Calculated properties

Compound; Space group; Method; Result
WMoSe4; No. 187; r2SCAN+rVV10; "W-projected mean phonon frequency 167 cm-1; Mo-projected mean phonon frequency 234 cm-1; Se-projected mean phonon frequency 196 cm-1"
MnB; Cmcm; r2SCAN meta-GGA; "Mn-projected mean phonon frequency 271 cm-1; B-projected mean phonon frequency 587 cm-1"
Sr3GeTe4; No. 31; r2SCAN+rVV10; "Sr-projected mean phonon frequency 108 cm-1; Ge-projected mean phonon frequency 102 cm-1; Te-projected mean phonon frequency 88 cm-1"
AuIrS2; No. 194; r2SCAN meta-GGA; "Au-projected mean phonon frequency 79 cm-1; Ir-projected mean phonon frequency 165 cm-1; S-projected mean phonon frequency 361 cm-1"
YNi3; No. 166; r2SCAN meta-GGA; "Y-projected mean phonon frequency 142 cm-1; Ni-projected mean phonon frequency 184 cm-1"
Gd3ONSe2; No. 12; r2SCAN meta-GGA; "Gd-projected mean phonon frequency 126 cm-1; O-projected mean phonon frequency 385 cm-1; N-projected mean phonon frequency 458 cm-1; Se-projected mean phonon frequency 137 cm-1"
α-Hg2MoO4; C2/c; r2SCAN+rVV10; "Hg-projected mean phonon frequency 83 cm-1; Mo-projected mean phonon frequency 277 cm-1; O-projected mean phonon frequency 424 cm-1"
Ge3O4; No. 55; r2SCAN meta-GGA; "Ge-projected mean phonon frequency 208 cm-1; O-projected mean phonon frequency 445 cm-1"
CuGaCr4Se8; F-43m; r2SCAN meta-GGA; "Cu-projected mean phonon frequency 125 cm-1; Ga-projected mean phonon frequency 169 cm-1; Cr-projected mean phonon frequency 226 cm-1; Se-projected mean phonon frequency 163 cm-1"
Na2PtC2; P-3m1; r2SCAN meta-GGA; "Na-projected mean phonon frequency 159 cm-1; Pt-projected mean phonon frequency 104 cm-1; C-projected mean phonon frequency 653 cm-1"
Gd3Au3Bi4; No. 220; r2SCAN+rVV10; "Gd-projected mean phonon frequency 87 cm-1; Au-projected mean phonon frequency 85 cm-1; Bi-projected mean phonon frequency 89 cm-1"
Sr3GdRhO6; No. 167; r2SCAN meta-GGA; "Sr-projected mean phonon frequency 143 cm-1; Gd-projected mean phonon frequency 152 cm-1; Rh-projected mean phonon frequency 247 cm-1; O-projected mean phonon frequency 380 cm-1"
K2C3O3N3H; Cmcm; r2SCAN meta-GGA; "K-projected mean phonon frequency 117 cm-1; C-projected mean phonon frequency 982 cm-1; O-projected mean phonon frequency 489 cm-1; N-projected mean phonon frequency 710 cm-1; H-projected mean phonon frequency 1764 cm-1"
Ba2MnScTe5; No. 36; r2SCAN+rVV10; "Ba-projected mean phonon frequency 81 cm-1; Mn-projected mean phonon frequency 165 cm-1; Sc-projected mean phonon frequency 165 cm-1; Te-projected mean phonon frequency 88 cm-1"
VOCl; Pmmn; r2SCAN+U+rVV10; "V-projected mean phonon frequency 278 cm-1; O-projected mean phonon frequency 460 cm-1; Cl-projected mean phonon frequency 193 cm-1"
PrOs2B2; No. 70; r2SCAN meta-GGA; "Pr-projected mean phonon frequency 110 cm-1; Os-projected mean phonon frequency 148 cm-1; B-projected mean phonon frequency 543 cm-1"
Cu2ZnSnSe2S2; No. 42; r2SCAN meta-GGA; "phonon band center 169 cm-1; TD derived from the average phonon frequency 323 K; largest gap in the vibrational density of states (VDOS) 22 cm-1; vibrational energy at 0 K 31.4 meV atom⁻¹; cV(298 K) 0.350 J/(g K)"
Co2Al5; P63/mmc; r2SCAN meta-GGA; "Co-projected mean phonon frequency 215 cm-1; Al-projected mean phonon frequency 289 cm-1"
Cr4GeTe8; F-43m; r2SCAN+rVV10; "Cr-projected mean phonon frequency 197 cm-1; Ge-projected mean phonon frequency 158 cm-1; Te-projected mean phonon frequency 105 cm-1"
ScInS3; No. 11; r2SCAN+rVV10; "Sc-projected mean phonon frequency 204 cm-1; In-projected mean phonon frequency 117 cm-1; S-projected mean phonon frequency 237 cm-1"
Co2VSi; No. 225; r2SCAN meta-GGA; "Co-projected mean phonon frequency 209 cm-1; V-projected mean phonon frequency 252 cm-1; Si-projected mean phonon frequency 311 cm-1"
AgTiF5; No. 15; r2SCAN meta-GGA; "Ag-projected mean phonon frequency 81 cm-1; Ti-projected mean phonon frequency 350 cm-1; F-projected mean phonon frequency 275 cm-1"
ZnAlCr4S8; No. 216; r2SCAN meta-GGA; "Zn-projected mean phonon frequency 147 cm-1; Al-projected mean phonon frequency 302 cm-1; Cr-projected mean phonon frequency 227 cm-1; S-projected mean phonon frequency 267 cm-1"
BaSrSn; No. 62; r2SCAN meta-GGA; "Ba-projected mean phonon frequency 63 cm-1; Sr-projected mean phonon frequency 98 cm-1; Sn-projected mean phonon frequency 83 cm-1"